| Crystal | Symmetry | Functional | Result |
|---|---|---|---|
| FePO3 | R3m | RPBE | net magnetic moment 0.00 μB per formula unit |
| Be6Al6C3Se5S4 | P2 | r2SCAN | total magnetic moment 0.00 μB per formula unit |
| rhombohedral perovskite LaCrO3 | - | LDA | magnetic moment per formula unit 0.00 μB |
| Cs2In2As3 | C2/m | r2SCAN | magnetic moment per formula unit 0.00 μB |
| CaBi2Te4 | R-3m | optB86b-vdW | total spin moment 0.00 μB/formula unit |
| Na6VI8 | Fm-3m | r²SCAN+U+rVV10 | net moment per formula unit 0.00 μB |
| YMg3BeB15 | Pm | r2SCAN | total magnetic moment per formula unit 0.00 μB |
| Rb2NaInF6 | Fm-3m | r²SCAN+rVV10 | total magnetic moment per formula unit 0.00 Bohr magnetons |
| Ti4CrTc5 | P4/mmm | r2SCAN | net magnetic moment 0.01 μB/formula unit |
| B2 YZn | - | r2SCAN | net moment 0.00 μB/formula unit |
| Rh3Pb2Sb | Cmcm | r2SCAN | net moment per formula unit 0.00 μB |
| YCo4In | F-43m | PBE | total spin moment per formula unit 4.71 μB |